Calculated properties

1. CsAlP$_{2}$Se$_{7}$ (C2, no. 5): r2SCAN+rVV10 abs(C$_{Q}$) for Al 2.09 MHz, highest-frequency Al NQR line 0.620 MHz, phosphorus electric field gradient (V$_{zz}$) 2.52 ×10²¹ V/m², η$_{Q}$(P) 0.13
2. Mg$_{2}$MnHfO$_{6}$ (R3, no. 146): r2SCAN+U abs(C$_{Q}$) for Hf 438 MHz, highest-frequency Hf NQR line 93.9 MHz
3. BaCo$_{2}$Al$_{3}$ (Cmcm, no. 63): r2SCAN meta-GGA abs(C$_{Q}$) for Co 19.1 MHz, highest-frequency Co NQR line 4.02 MHz
4. TiTaO4 (Pc): r2SCAN+U abs(C$_{Q}$) for Ta 1211 MHz, highest-frequency Ta NQR line 254 MHz
5. ScZr4N4 (I4/m): r2SCAN meta-GGA abs(C$_{Q}$) for Zr 7.83 MHz, highest-frequency Zr NQR line 2.35 MHz, nitrogen electric field gradient (V$_{zz}$) -0.69 ×10²¹ V/m², η$_{Q}$(N) 0.78, abs(C$_{Q}$) for N 0.341 MHz, highest-frequency N NQR line 0.322 MHz
6. Pd2Zn3In (P6/mmm): r2SCAN meta-GGA abs(C$_{Q}$) for Zn 24.6 MHz, highest-frequency Zn NQR line 7.38 MHz, indium electric field gradient (V$_{zz}$) 15.1 ×10²¹ V/m², η$_{Q}$(In) 0.00, abs(C$_{Q}$) for In 282 MHz, highest-frequency In NQR line 46.9 MHz
7. Cs$_{2}$KCu$_{3}$P$_{2}$ (R$\bar{3}$m, no. 166): r2SCAN+rVV10 abs(C$_{Q}$) for K 2.76 MHz, highest-frequency K NQR line 1.38 MHz, copper electric field gradient (V$_{zz}$) -10.8 ×10²¹ V/m², η$_{Q}$(Cu) 0.13, abs(C$_{Q}$) for Cu 57.4 MHz, highest-frequency Cu NQR line 28.8 MHz
8. Ti4RhC2S (P-6m2): r2SCAN meta-GGA abs(C$_{Q}$) for S 4.87 MHz, highest-frequency S NQR line 2.43 MHz